Calculated properties

formula & space group & method & remark & net moment [μB/formula unit] \\
\hline
ThCu2As2 & P-3m1 & HSE06 & - & 0.00 \\
CoAu$_{2}$Ga$_{2}$ & P3m1 & HISS & another spin order may be lower & 2.01 \\
RhCo$_{3}$Ag & R3m & PBEsol & another spin order may be lower & 5.71 \\
CeCo₃B₂ & No. 191 & HSE06 & - & 0.08 \\
Ba$_{3}$Re$_{2}$MnO$_{9}$ & P6$_{3}$/mmc & PBE+U & - & 0.00 \\
MnPO4 & Pnma & r2SCAN+U & - & 4.00 \\
Rb$_{2}$Ag$_{3}$BH$_{4}$ & P3 & r2SCAN+rVV10 & - & 0.00 \\
MnPd$_{3}$Au$_{4}$ & Immm & LDA & another spin order may be lower & 4.50 \\
Eu$_{3}$Al$_{2}$P$_{4}$ & C2/c & r2SCAN+rVV10 & - & 21.00 \\
RhCo & P$\bar{6}$m2 & LDA & - & 2.09 \\
L12 CrPd3 & Pm-3m & PBEsol & - & 0.00 \\
ZrAu$_{2}$AsP & P2$_{1}$/m & r2SCAN+rVV10 & - & 0.00 \\
Sn2WO4 & Pbcn & r2SCAN+rVV10 & - & 0.00 \\
VS$_{2}$ (vanadium(IV) sulfide) & R3m & r2SCAN+rVV10 & - & 0.00 \\
NaOCN (sodium cyanate) & R3m & optB86b-vdW & - & 0.00 \\
C$_{4}$S$_{2}$F$_{12}$ & P2$_{1}$/c & r2SCAN+D4 & - & 0.00 \\
high-temperature tetragonal niobyl phosphate & - & PBEsol & - & 0.00 \\
AcNbO$_{4}$ & I4$_{1}$/a & r2SCAN+rVV10 & - & 0.00 \\
Hf$_{2}$TiCrN$_{4}$ & Pmm2 & HSE06 & another spin order may be lower & 2.99 \\
Rh$_{16}$W$_{7}$MoO$_{48}$ & Fmmm & r2SCAN & - & 0.00 \\
BaGa$_{2}$Ge$_{2}$O$_{8}$ & P2$_{1}$/c & r2SCAN+rVV10 & - & 0.00 \\
CrFe$_{4}$ & I4/mmm & TM & doubtful; another spin order may be lower & 8.10 \\
NiAg3 & P4/nmm & r2SCAN & the magnetic order is undecided & 0.61 \\
Ca$_{4}$PtN$_{3}$ & Amm2 & r2SCAN+rVV10 & - & 0.00 \\